Simulation summary

At the r²SCAN level, tetragonal GaSn2Ge in I-42d, No. 122 shows an interband ε2 (0.5 eV) of 25, an interband ε2 (0.75 eV) of 12, an interband ε2 (1 eV) of 9.4, an interband ε2 (1.25 eV) of 11, an interband ε2 (1.5 eV) of 7.4 and an interband ε2 (2 eV) of 8.0.
According to r²SCAN, hexagonal PrNi5 in P6/mmm, No. 191 has an interband ε2 (3 eV) of 11 and an interband ε2 (5 eV) of 7.0.
At the r²SCAN level, tetragonal NbV2Ir3 in P4/mmm, No. 123 shows an interband ε2 (3 eV) of 28 and an interband ε2 (5 eV) of 12.
According to r2SCAN+rVV10, hexagonal titanium ditelluride in P63mc, No. 186 has an interband ε2 (3 eV) of 12 and an interband ε2 (5 eV) of 6.1.
According to r²SCAN, Fe5Rh in Cmmm has an interband ε2 (3 eV) of 17 and an interband ε2 (5 eV) of 6.4.
According to r2SCAN+rVV10, tetragonal CaIrSn in P4/nmm, No. 129 has an interband ε2 (3 eV) of 12 and an interband ε2 (5 eV) of 7.1.
According to r²SCAN, orthorhombic Mg2InAl in Pmmm, No. 47 has an interband ε2 (0.5 eV) of 51, an interband ε2 (0.75 eV) of 18, an interband ε2 (1 eV) of 13, an interband ε2 (1.25 eV) of 25, an interband ε2 (1.5 eV) of 39 and an interband ε2 (2 eV) of 30.
According to r²SCAN, VPdCu in P4/nmm has an interband ε2 (3 eV) of 17 and an interband ε2 (5 eV) of 7.2.